r2SCAN with HSE06 band edges gives a carbon interstitial defect (Cᵢ) in monoclinic Al₇BN₈ (space group Cm, #8) (in the growth that favours it most) a defect formation energy E^f for a mid-gap Fermi level of 4.16 eV.

r2SCAN with HSE06 band edges predicts that P on Si's site in KSi2P3 (space group C2/c) (site 8f at 0.22 0.44 0.63, in the growth that favours it most) has a defect formation energy E^f for a mid-gap Fermi level of 0.28 eV.

r2SCAN with HSE06 band edges gives a lithium dopant on a zinc site (Li_Zn) in monoclinic MgZn₃O₄ (space group Cm, #8) (site 2a at 0.25 0 0.91, in the growth that favours it most) (remark: further charges may be stable) a defect formation energy E^f for a mid-gap Fermi level of 0.77 eV.

r2SCAN with HSE06 band edges gives a germanium dopant on a silicon site (Ge_Si) in orthorhombic MgSi₂B₁₂ (space group Pnma, #62) (site 4c at 0.42 0.25 0.1, in the growth that favours it most) a defect formation energy E^f for a mid-gap Fermi level of 0.03 eV.